Calculated properties

formula, symmetry, case, method, Seebeck coefficient S at T = 900 K and doping concentration 1e+18 cm⁻³ [uV/K], Seebeck coefficient S at T = 900 K and doping concentration 1e+19 cm⁻³ [uV/K], Seebeck coefficient S at T = 900 K and doping concentration 1e+20 cm⁻³ [uV/K]
Cs1 F2 H1 O6 S2, C2/c, CB electrons, HSE06 + SOC, -560, -362, -177